{"formula": "B2RuSc", "sg": "Pnma", "xc": "r²SCAN", "electronic DOS at the Fermi energy [per eV per atom]": 0.50}